triclinic Cr2Ti3Sb(PO4)6 (space group No. 1)
functional: DFT-HSE06
theoretical bandgap: 1.84 eV